DFT results

[r2SCAN+U] MnGaNbO6 (P42nm), at 300 K: ω at 50% κph accumulation (100 nm grains) = 114 cm-1, ω at 90% κph accumulation (100 nm grains) = 275 cm-1
[r2SCAN] tetragonal CaPdF4 (I4/mcm), 300 K: ω at 50% κph accumulation (100 nm grains) = 79 cm-1, ω at 90% κph accumulation (100 nm grains) = 213 cm-1
[r2SCAN+rVV10] monoclinic ordered Sn0.75Ge0.25S (Pm), 600 K: ω at 50% κph accumulation (100 nm grains) = 49 cm-1, ω at 90% κph accumulation (100 nm grains) = 114 cm-1
[r2SCAN+rVV10] tetragonal SrAl2Te4 (P4/nbm), 300 K: ω at 50% κph accumulation (100 nm grains) = 47 cm-1, ω at 90% κph accumulation (100 nm grains) = 312 cm-1
[r2SCAN+rVV10] monoclinic As2TeSe6 (C2/m), 300 K: ω at 50% κph accumulation (100 nm grains) = 43 cm-1, ω at 90% κph accumulation (100 nm grains) = 115 cm-1
[r2SCAN] rhombohedral In2(CN2)3 (R-3c), 600 K: ω at 50% κph accumulation (100 nm grains) = 70 cm-1, ω at 90% κph accumulation (100 nm grains) = 281 cm-1
[r2SCAN] aluminium cyclohexaphosphate (AlP3O9), 600 K: ω at 50% κph accumulation (100 nm grains) = 104 cm-1, ω at 90% κph accumulation (100 nm grains) = 460 cm-1
[r2SCAN] monoclinic Ag2Mg3F8 (C2/m), 300 K: ω at 50% κph accumulation (100 nm grains) = 59 cm-1, ω at 90% κph accumulation (100 nm grains) = 315 cm-1
[r2SCAN+U] Sc3CrO6 (R-3), at 600 K: ω at 50% κph accumulation (100 nm grains) = 121 cm-1, ω at 90% κph accumulation (100 nm grains) = 272 cm-1
[r2SCAN] HgBeSe2 (Pna21), at 300 K: ω at 50% κph accumulation (100 nm grains) = 30 cm-1, ω at 90% κph accumulation (100 nm grains) = 148 cm-1
[r2SCAN+U] hexagonal CsNiF3 (P6_3/mmc), 300 K: ω at 50% κph accumulation (100 nm grains) = 143 cm-1, ω at 90% κph accumulation (100 nm grains) = 269 cm-1
[r2SCAN+rVV10] Ag2MnSnSe4 (Pmn21), at 300 K: ω at 50% κph accumulation (100 nm grains) = 34 cm-1, ω at 90% κph accumulation (100 nm grains) = 88 cm-1
[r2SCAN] monoclinic ordered Hg0.5Zn0.5S (Cm), 300 K: ω at 50% κph accumulation (100 nm grains) = 68 cm-1, ω at 90% κph accumulation (100 nm grains) = 134 cm-1
[r2SCAN+rVV10] monoclinic PtP2S6 (C2), 600 K: ω at 50% κph accumulation (100 nm grains) = 54 cm-1, ω at 90% κph accumulation (100 nm grains) = 97 cm-1
[r2SCAN] orthorhombic Ca2BiO2(AsO4) (Cmc2_1), 300 K: ω at 50% κph accumulation (100 nm grains) = 49 cm-1, ω at 90% κph accumulation (100 nm grains) = 341 cm-1
[r2SCAN] Ba5Ru2O9Cl2 (P63/mmc), at 300 K: ω at 50% κph accumulation (100 nm grains) = 45 cm-1, ω at 90% κph accumulation (100 nm grains) = 397 cm-1
[r2SCAN+rVV10] monoclinic PtGe2Te2S2 (C2/m), 600 K: ω at 50% κph accumulation (100 nm grains) = 55 cm-1, ω at 90% κph accumulation (100 nm grains) = 128 cm-1
[r2SCAN] orthorhombic SrHo2S4 (Pnma), 600 K: ω at 50% κph accumulation (100 nm grains) = 49 cm-1, ω at 90% κph accumulation (100 nm grains) = 114 cm-1
[r2SCAN] tetragonal CuZn2MnSe4 (I-42m), 300 K: ω at 50% κph accumulation (100 nm grains) = 51 cm-1, ω at 90% κph accumulation (100 nm grains) = 107 cm-1
[r2SCAN] cubic Tm2CdS4 (Fd-3m), 300 K: ω at 50% κph accumulation (100 nm grains) = 46 cm-1, ω at 90% κph accumulation (100 nm grains) = 115 cm-1
[r2SCAN] Mg2ScCr3Se8 (R-3m), at 300 K: ω at 50% κph accumulation (100 nm grains) = 58 cm-1, ω at 90% κph accumulation (100 nm grains) = 129 cm-1
[r2SCAN+rVV10] monoclinic SrCuInSe3 (P2_1/m), 300 K: ω at 50% κph accumulation (100 nm grains) = 44 cm-1, ω at 90% κph accumulation (100 nm grains) = 120 cm-1
[r2SCAN] cubic Li2MgSi (P-43m), 300 K: ω at 50% κph accumulation (100 nm grains) = 93 cm-1, ω at 90% κph accumulation (100 nm grains) = 222 cm-1
[r2SCAN] orthorhombic κ-Ga2O3, 600 K: ω at 50% κph accumulation (100 nm grains) = 62 cm-1, ω at 90% κph accumulation (100 nm grains) = 283 cm-1
[r2SCAN] hexagonal Tb3CuSiS7 (P6_3), 300 K: ω at 50% κph accumulation (100 nm grains) = 45 cm-1, ω at 90% κph accumulation (100 nm grains) = 116 cm-1
[r2SCAN] rhombohedral SrGa2SnO6 (R-3), 300 K: ω at 50% κph accumulation (100 nm grains) = 77 cm-1, ω at 90% κph accumulation (100 nm grains) = 230 cm-1
[r2SCAN+rVV10] trigonal Pd3P2S8 (P-3m1), 300 K: ω at 50% κph accumulation (100 nm grains) = 41 cm-1, ω at 90% κph accumulation (100 nm grains) = 220 cm-1
[r2SCAN] orthorhombic Ca5Ga6O14 (Cmc2_1), 600 K: ω at 50% κph accumulation (100 nm grains) = 55 cm-1, ω at 90% κph accumulation (100 nm grains) = 281 cm-1
[r2SCAN+rVV10] Sr2CaS3 (Immm), at 600 K: ω at 50% κph accumulation (100 nm grains) = 83 cm-1, ω at 90% κph accumulation (100 nm grains) = 158 cm-1
[r2SCAN+U] orthorhombic NiCr2O4 (Ima2), 300 K: ω at 50% κph accumulation (100 nm grains) = 124 cm-1, ω at 90% κph accumulation (100 nm grains) = 308 cm-1
[r2SCAN+U] monoclinic MnGe2F6 (P2_1/c), 300 K: ω at 50% κph accumulation (100 nm grains) = 38 cm-1, ω at 90% κph accumulation (100 nm grains) = 269 cm-1
[r2SCAN] monoclinic AgInW2O8 (C2/c), 300 K: ω at 50% κph accumulation (100 nm grains) = 61 cm-1, ω at 90% κph accumulation (100 nm grains) = 303 cm-1